amorphous Sb29Ge8Se53Te10 by r2SCAN+rVV10 (remark: a learned potential made the glass) -> harmonic lattice specific heat CV at 100 K 0.197 J g⁻¹ K⁻¹, harmonic lattice specific heat CV at 150 K 0.226 J g⁻¹ K⁻¹, harmonic lattice specific heat CV at 200 K 0.240 J g⁻¹ K⁻¹, harmonic lattice specific heat CV at 250 K 0.247 J g⁻¹ K⁻¹, harmonic lattice specific heat CV at room temperature 0.251 J g⁻¹ K⁻¹, harmonic lattice specific heat CV at 400 K 0.255 J g⁻¹ K⁻¹
amorphous Hf31Al30Si21Y18 oxide by r2SCAN+rVV10 (remark: a learned potential made the glass) -> harmonic lattice specific heat CV at 500 K 0.519 J g⁻¹ K⁻¹, harmonic lattice specific heat CV at 600 K 0.542 J g⁻¹ K⁻¹